{"formula": "Sr2LaPaS6", "sg": "R3", "xc": "r²SCAN+rVV10", "distance between the nearest protactinium and sulfur atoms [Å]": 2.64, "distance between the nearest lanthanum and sulfur atoms [Å]": 2.82, "distance between the nearest strontium and sulfur atoms [Å]": 2.93}
{"formula": "BiBr11", "sg": "P-1, no. 2", "xc": "r²SCAN+rVV10", "shortest Br–Br distance [Å]": 2.50, "distance between the nearest bismuth and bromine atoms [Å]": 2.80}
{"formula": "Sr2CaMg2", "sg": "P21/m, no. 11", "xc": "r²SCAN", "shortest Mg–Mg distance [Å]": 3.04, "distance between the nearest calcium and magnesium atoms [Å]": 3.31, "distance between the nearest strontium and magnesium atoms [Å]": 3.50}
{"formula": "La3As2O", "sg": "Pnma, no. 62", "xc": "r²SCAN+rVV10", "distance between the nearest lanthanum and oxygen atoms [Å]": 2.35, "distance between the nearest lanthanum and arsenic atoms [Å]": 3.03}
{"formula": "YScO2(O2)", "sg": "Cm, no. 8", "xc": "r²SCAN", "shortest O–O distance [Å]": 1.46, "distance between the nearest scandium and oxygen atoms [Å]": 2.12, "distance between the nearest yttrium and oxygen atoms [Å]": 2.21}
{"formula": "PtAuAl2", "sg": "P4mm, no. 99", "xc": "r²SCAN", "distance between the nearest platinum and aluminum atoms [Å]": 2.52, "distance between the nearest gold and aluminum atoms [Å]": 2.61}
{"formula": "Ti8GaGe2", "sg": "C2/m, no. 12", "xc": "r²SCAN", "distance between the nearest titanium and germanium atoms [Å]": 2.64, "shortest Ti–Ti distance [Å]": 2.71, "distance between the nearest titanium and gallium atoms [Å]": 2.80}
{"formula": "PdSnP", "sg": "P21/c, no. 14", "xc": "r²SCAN", "distance between the nearest palladium and phosphorus atoms [Å]": 2.41, "distance between the nearest tin and phosphorus atoms [Å]": 2.58}
{"formula": "Sr2FePt4Ge3", "sg": "P-4m2, no. 115", "xc": "r²SCAN", "distance between the nearest platinum and germanium atoms [Å]": 2.50, "distance between the nearest iron and platinum atoms [Å]": 2.53, "distance between the nearest strontium and platinum atoms [Å]": 3.33}
{"formula": "SeBr2Cl3F6", "sg": "C2/m, no. 12", "xc": "r²SCAN+rVV10", "distance between the nearest selenium and fluorine atoms [Å]": 1.70, "distance between the nearest bromine and chlorine atoms [Å]": 2.48}
{"formula": "BaGeTeO6", "sg": "P312, no. 149", "xc": "r²SCAN", "distance between the nearest germanium and oxygen atoms [Å]": 1.91, "distance between the nearest tellurium and oxygen atoms [Å]": 1.93, "distance between the nearest barium and oxygen atoms [Å]": 2.70}
{"formula": "YAgMgTe3", "sg": "P21/m, no. 11", "xc": "r²SCAN+rVV10", "shortest Ag–Ag distance [Å]": 2.77, "distance between the nearest silver and tellurium atoms [Å]": 2.78, "distance between the nearest magnesium and tellurium atoms [Å]": 2.90, "distance between the nearest yttrium and tellurium atoms [Å]": 3.11}
{"formula": "MnIr3", "sg": "Pmmm, no. 47", "xc": "r²SCAN", "shortest Ir–Ir distance [Å]": 2.69, "distance between the nearest manganese and iridium atoms [Å]": 2.69}
{"formula": "Ni3Ru2Pt4", "sg": "C2/m, no. 12", "xc": "r²SCAN", "distance between the nearest nickel and ruthenium atoms [Å]": 2.57, "distance between the nearest nickel and platinum atoms [Å]": 2.60, "shortest Pt–Pt distance [Å]": 2.67}
{"formula": "YPS4", "sg": "P21/c", "xc": "r²SCAN+rVV10", "distance between the nearest phosphorus and sulfur atoms [Å]": 2.00, "distance between the nearest yttrium and sulfur atoms [Å]": 2.73}
{"formula": "SrCu2", "sg": "I41/amd, no. 141", "xc": "r²SCAN", "shortest Cu–Cu distance [Å]": 2.44, "distance between the nearest strontium and copper atoms [Å]": 3.23}
{"formula": "Sc2Cu3", "sg": "Cmce, no. 64", "xc": "r²SCAN", "shortest Cu–Cu distance [Å]": 2.41, "distance between the nearest scandium and copper atoms [Å]": 2.71}
{"formula": "Hg4AsI5", "sg": "Cmce", "xc": "r²SCAN+rVV10", "distance between the nearest mercury and arsenic atoms [Å]": 2.51, "distance between the nearest mercury and iodine atoms [Å]": 2.66}
{"formula": "MgAu2Zn", "sg": "I-4m2", "xc": "r²SCAN", "distance between the nearest gold and zinc atoms [Å]": 2.77, "distance between the nearest magnesium and gold atoms [Å]": 2.77}
{"formula": "RhGaGe", "sg": "Ima2", "xc": "r²SCAN", "distance between the nearest rhodium and germanium atoms [Å]": 2.59, "distance between the nearest rhodium and gallium atoms [Å]": 2.60}
{"formula": "Hg2P3Cl", "sg": "C2/c, no. 15", "xc": "r²SCAN", "shortest P–P distance [Å]": 2.20, "distance between the nearest mercury and phosphorus atoms [Å]": 2.46, "distance between the nearest mercury and chlorine atoms [Å]": 3.04}
{"formula": "calcium iodide (CaI2)", "sg": "P-3m1, no. 164", "xc": "r²SCAN+rVV10", "distance between the nearest calcium and iodine atoms [Å]": 3.13}
{"formula": "C11H9Cl2N3O", "sg": "P-1", "xc": "r²SCAN+rVV10", "distance between the nearest carbon and hydrogen atoms [Å]": 1.08, "distance between the nearest carbon and oxygen atoms [Å]": 1.22, "distance between the nearest carbon and nitrogen atoms [Å]": 1.33, "shortest C–C distance [Å]": 1.38, "distance between the nearest carbon and chlorine atoms [Å]": 1.72}
{"formula": "LaMn4Sb12", "sg": "Im-3, no. 204", "xc": "r²SCAN", "distance between the nearest manganese and antimony atoms [Å]": 2.71, "distance between the nearest lanthanum and antimony atoms [Å]": 3.54}
{"formula": "hafnium oxide (HfO2)", "sg": "P42/nmc, no. 137", "xc": "r²SCAN", "distance between the nearest hafnium and oxygen atoms [Å]": 2.06}
{"formula": "VNi4Ge", "sg": "C2/m", "xc": "r²SCAN", "distance between the nearest nickel and germanium atoms [Å]": 2.47, "distance between the nearest vanadium and nickel atoms [Å]": 2.47}
{"formula": "Sr3Pd2Si4", "sg": "C2/m, no. 12", "xc": "r²SCAN", "distance between the nearest palladium and silicon atoms [Å]": 2.37, "shortest Si–Si distance [Å]": 2.38, "distance between the nearest strontium and silicon atoms [Å]": 3.30}
{"formula": "Re3B", "sg": "Cmcm", "xc": "r²SCAN", "distance between the nearest rhenium and boron atoms [Å]": 2.21}
{"formula": "Y7Ru2Se2", "sg": "Imm2, no. 44", "xc": "r²SCAN", "distance between the nearest yttrium and ruthenium atoms [Å]": 2.79, "distance between the nearest yttrium and selenium atoms [Å]": 2.98}
{"formula": "C6H5IN2O2", "sg": "P-1", "xc": "r²SCAN+rVV10", "distance between the nearest hydrogen and nitrogen atoms [Å]": 1.01, "distance between the nearest carbon and hydrogen atoms [Å]": 1.08, "distance between the nearest oxygen and nitrogen atoms [Å]": 1.24, "distance between the nearest carbon and nitrogen atoms [Å]": 1.34, "shortest C–C distance [Å]": 1.37, "distance between the nearest carbon and iodine atoms [Å]": 2.10}
{"formula": "AsTe2", "sg": "P-3m1", "xc": "r²SCAN+rVV10", "distance between the nearest arsenic and tellurium atoms [Å]": 2.93}
{"formula": "BaGdO3", "sg": "Imma, no. 74", "xc": "r²SCAN", "distance between the nearest gadolinium and oxygen atoms [Å]": 2.22, "distance between the nearest barium and oxygen atoms [Å]": 2.69}